DFT results

crystal & symmetry & system & functional & result & expt. \\
\hline
Cu2La2CaO6 & I4/mmm, No. 139 & V_Ca⁰ center, under calcium-rich conditions & r2SCAN & unrelaxed formation energy 8.08 eV; change of net moment 0.1 μB & - \\
ZnIrLa4 & F-43m, No. 216 & - & r2SCAN & calculated band gap with spin-orbit coupling 0.00 eV & - \\
ordered Cd0.25Hg0.25Zn0.5S & Aem2, No. 39 & - & PBE0-1/3 & calculated band gap 3.38 eV & - \\
GaScY2N & P4/mmm, No. 123 & - & r2SCAN & reflectance (450 nm) 49 %; reflectance (550 nm) 52 %; reflectance (633 nm) 57 %; reflectance (650 nm) 55 % & - \\
NpNaK2O5 & Immm, No. 71 & - & r2SCAN & electrons per atom (filled shells, O 2p) 4.6; band centre from the valence band top (filled shells, O 2p) -2.13 eV & - \\
MnLaAsTe & I-4m2, No. 119 & - & r²SCAN+rVV10 & magnetic moment 0.00 μB/atom & - \\
InPuSnCl6 & P42nm & - & r²SCAN+U & energy above hull 82 meV/atom; density 3.77 g/cm³ & - \\
wurtzite zinc sulfide & - & - & r²SCAN+rVV10 & formation energy -0.97 eV/atom & ZnS (phase not stated): formation enthalpy -205.02 kJ/mol (298 K) \\